Calculations on Co3Ir (space group Pnma) with r²SCAN yield a ΔE_hull of 15 meV/atom, an E_coh of 5.31 eV atom⁻¹, a DOS(E_F) of 0.74 per eV per atom, a Sommerfeld constant without mass enhancement of 7.00 mJ/(mol K²), a ρ_calc of 12.94 g/cm3 and a SOC-corrected formation energy of 0.011 eV atom⁻¹.

With r²SCAN, we obtain for the Gd-Ni-In compound Gd11Ni4In9 (space group No. 65) a ΔE_hull of 0.0 meV/atom, an E_coh of 4.09 eV atom⁻¹, a DOS(E_F) of 0.45 per eV per atom, a Sommerfeld constant without mass enhancement of 25.4 mJ/(mol K²) and a ρ_calc of 8.59 g/cm3.

With r²SCAN, we obtain for the yttrium iron aluminum carbide YFe2Al2C (space group No. 123) a ΔE_hull of 141 meV/atom, an E_coh of 4.94 eV atom⁻¹, a DOS(E_F) of 0.40 per eV per atom, a Sommerfeld constant without mass enhancement of 5.64 mJ/(mol K²) and a ρ_calc of 5.21 g/cm3.

With r²SCAN, we obtain for Hf5ZrN3 (space group C2/m) a ΔE_hull of 12 meV/atom, an E_coh of 7.12 eV atom⁻¹, a DOS(E_F) of 0.41 per eV per atom, a Sommerfeld constant without mass enhancement of 8.64 mJ/(mol K²), a ρ_calc of 12.22 g/cm3 and a SOC-corrected formation energy of -1.353 eV atom⁻¹.

Calculations on Co2RhIr3 (space group R-3m) with r²SCAN yield a ΔE_hull of 60 meV/atom, an E_coh of 6.00 eV atom⁻¹, a DOS(E_F) of 1.09 per eV per atom, a Sommerfeld constant without mass enhancement of 15.36 mJ/(mol K²), a ρ_calc of 16.67 g/cm3 and a SOC-corrected formation energy of 0.036 eV atom⁻¹.

Calculations on the Ba-Ag-Au compound Ba7Ag2Au2 (space group No. 44) with r²SCAN yield a ΔE_hull of 42 meV/atom, an E_coh of 2.81 eV atom⁻¹, a DOS(E_F) of 0.80 per eV per atom, a Sommerfeld constant without mass enhancement of 20.8 mJ/(mol K²), a ρ_calc of 5.62 g/cm3 and a SOC-corrected formation energy of -0.366 eV atom⁻¹.

With r²SCAN, we obtain for PdCeAsO (space group No. 129) a ΔE_hull of 0.0 meV/atom, an E_coh of 5.48 eV atom⁻¹, a DOS(E_F) of 0.78 per eV per atom, a Sommerfeld constant without mass enhancement of 7.36 mJ/(mol K²) and a ρ_calc of 7.90 g/cm3.

Calculations on the yttrium scandium indium oxide Y2ScInO (space group No. 123) with r²SCAN yield a ΔE_hull of 30 meV/atom, an E_coh of 5.08 eV atom⁻¹, a DOS(E_F) of 0.74 per eV per atom, a Sommerfeld constant without mass enhancement of 8.75 mJ/(mol K²) and a ρ_calc of 5.75 g/cm3.

With r²SCAN, we obtain for the scandium iridium platinum silicide Sc2Ir3PtSi4 (space group No. 115) a ΔE_hull of 39 meV/atom, an E_coh of 6.40 eV atom⁻¹, a DOS(E_F) of 0.32 per eV per atom, a Sommerfeld constant without mass enhancement of 7.7 mJ/(mol K²), a ρ_calc of 10.19 g/cm3 and a SOC-corrected formation energy of -1.013 eV atom⁻¹.

Calculations on PuTcB4 (space group Pbam) with r²SCAN yield a ΔE_hull of 0.0 meV/atom, an E_coh of 6.32 eV atom⁻¹, a DOS(E_F) of 0.52 per eV per atom, a Sommerfeld constant without mass enhancement of 7.38 mJ/(mol K²), a ρ_calc of 10.26 g/cm3 and a SOC-corrected formation energy of -0.629 eV atom⁻¹.

Calculations on the V-Fe-Ga compound V12FeGa3 (space group No. 47) with r²SCAN yield a ΔE_hull of 30 meV/atom, an E_coh of 4.53 eV atom⁻¹, a DOS(E_F) of 1.07 per eV per atom, a Sommerfeld constant without mass enhancement of 40.2 mJ/(mol K²) and a ρ_calc of 6.90 g/cm3.

Calculations on the Y-Au-Zn compound Y6AuZn5 (space group No. 65) with r²SCAN yield a ΔE_hull of 6 meV/atom, an E_coh of 3.44 eV atom⁻¹, a DOS(E_F) of 0.76 per eV per atom, a Sommerfeld constant without mass enhancement of 21.4 mJ/(mol K²), a ρ_calc of 6.45 g/cm3 and a SOC-corrected formation energy of -0.484 eV atom⁻¹.